Computed values

r2SCAN+U gives CrTcF6 [C2/m] a V/N of 13.2 Å^3/atom.